Crystal	Space group	Case	Functional	Remark	Result
AlAuLi	P6_3/mmc	-	r2SCAN	-	intensity reflection coefficient at 450 nm 63 %; intensity reflection coefficient at 550 nm 77 %; intensity reflection coefficient at 633 nm 79 %; intensity reflection coefficient at 650 nm 80 %
In4GaBAs6	P1	neutral In vacancy (site 2 of 4), 36-atom cell, from the pure elements	r²SCAN+D4	doubtful: it includes the strain energy of another functional's geometry	E_form 3.19 eV